Computed values

Within r2SCAN+rVV10, Gd2GaAlO6 (gadolinium gallium aluminum oxide) (#148) is found to have a volume of the conventional unit cell (hexagonal axes) of 318.9 Å³ and a number of formula units Z of 3.
MnBO3 (#15) was studied in PBE+U, where its volume of the conventional unit cell (Z = 4) equals 191.0 Å³.
ScCrTeO6 (#163) was studied in r2SCAN+U, where its volume of the conventional unit cell equals 201.4 Å³ and its number of atoms in the cell equals 18.
Within DFT-LDA, CuAu-ordered GaAlN2 (#115) is found to have a volume of the conventional unit cell of 43.54 Å³ and a number of atoms in the cell of 4.
Within TM, ScAlN2 (I41/amd) is found to have a volume of the conventional unit cell (16 atoms) of 160.2 Å³.
Within r²SCAN, MoB3 (molybdenum boride) (#166) is found to have a volume of the conventional unit cell (hexagonal axes) of 219.4 Å³, a number of atoms in the cell of 24 and a volume per atom of 9.140 Å³.
Cd3Zn3S5Se (#156) was studied in GGA-PBEsol, where its volume of the conventional unit cell equals 269.0 Å³, its number of formula units Z equals 1 and its volume per atom equals 22.42 Å³.
Within GGA-PBEsol, Si3Ge3N8 (Cc) is found to have a volume of the conventional unit cell of 640.0 Å³ and a number of atoms in the cell of 56.
MgHf3C (magnesium hafnium carbide) (#221) was studied in GGA-PBEsol, where its volume of the conventional unit cell (Z = 1) equals 90.69 Å³.
Ir4Cu (I4/m) was studied in PET-OMat-S (machine-learned potential), where its volume of the conventional unit cell equals 140.5 Å³, its number of atoms in the cell equals 10 and its volume per atom equals 14.05 Å³.
cubic Sr2CrSbO6 was studied in r2SCAN+rVV10, where its volume of the conventional unit cell equals 485.6 Å³ and its number of atoms in the cell equals 40.
intermetallic CaTl2Bi2 (#194) was studied in MACE-MPA-0 (machine-learned potential), where its volume of the conventional unit cell equals 378.8 Å³ and its number of atoms in the cell equals 10.
RbKBaSrI6 (#146) was studied in WC, where its volume of the conventional unit cell (hexagonal axes) equals 1502 Å³, its number of atoms in the cell equals 30 and its volume per atom equals 50.07 Å³.
BaCo2O4 (Ima2) was studied in PBE+U, where its volume of the conventional unit cell equals 437.9 Å³ and its number of atoms in the cell equals 28.
intermetallic ZrNi2Al (#194) was studied in vdW-DF3-opt1, where its volume of the conventional unit cell (8 atoms) equals 114.4 Å³ and its volume per atom equals 14.30 Å³.
Within r²SCAN, V9S8 (vanadium sulfide) (#1) is found to have a volume of the conventional unit cell (17 atoms) of 253.2 Å³.